DFT results

HSE06 with spin-orbit coupling where it matters, at 300 K gives ZnSn2O3 (Imm2) an electron density-of-states effective mass (HSE06) of 0.84 m_0.